Calculated properties

Q: What does r²SCAN give for YHfN2 (space group #166)?
A: The volume of the conventional unit cell (hexagonal axes) is 154.6 Å³, the number of formula units Z is 3 and the volume per atom is 12.88 Å³.

Q: What does SCAN+rVV10 give for NaIrSe2 (space group #166)?
A: The volume of the conventional unit cell (hexagonal axes) is 238.8 Å³ and the number of formula units Z is 3.

Task: estimate the DFT-LDA result for Si2GeSn (space group #51).
Answer: volume of the conventional unit cell 186.2 Å³ and number of formula units Z 2

Task: estimate the GGA-PBEsol result for Nb2MoB6 (space group #166).
Answer: volume of the conventional unit cell (hexagonal axes, 27 atoms) 241.6 Å³